Formula & Space group & Theory & Result \\
\hline
Cl8CoLi6 & Fm-3m & PET-OMat-S (machine-learned potential) & conventional cell volume (Z = 4) 1089 Å³; volume per atom 18.16 Å³ \\
Br2Mg3S4Si & I41/amd & r2SCAN meta-GGA & conventional cell volume (80 atoms) 1935 Å³ \\
Ni3PtSi4 & Pmc21 & DFT (PBE) & cell volume (Z = 2) 207.8 Å³ \\
C7Si & P3m1 & GFN1-xTB (tight binding) & cell volume V (8 atoms) 54.44 Å³ \\
Ti3MoGe2 & P2/m & N12 & volume of the conventional unit cell (6 atoms) 90.23 Å³ \\
HSSi & Fdd2 & r2SCAN meta-GGA & unit cell volume 925.9 Å³; number of formula units Z 16 \\
Cr3O12Sc2 & Pbcn & r2SCAN meta-GGA & cell volume 1102 Å³; number of atoms in the cell 68 \\
CoIrMoW & Pmmm & HSE06 hybrid DFT & unit cell volume (4 atoms) 54.72 Å³; volume per atom 13.68 Å³ \\
InNb & P21/m & rMS-RPBEl & unit cell volume 78.15 Å³; number of atoms in the cell 4 \\
GePb3Sn2 & P3m1 & r2SCAN meta-GGA & cell volume V 218.0 Å³; number of atoms in the cell 6 \\
Ac4InTe3 & Pm-3m & r²SCAN+rVV10 & unit-cell volume (8 atoms) 302.9 Å³ \\
Ag2Cs2S4Ti & P42/mcm & r²SCAN+rVV10 & unit-cell volume 490.3 Å³; number of formula units Z 2; volume per atom 27.24 Å³ \\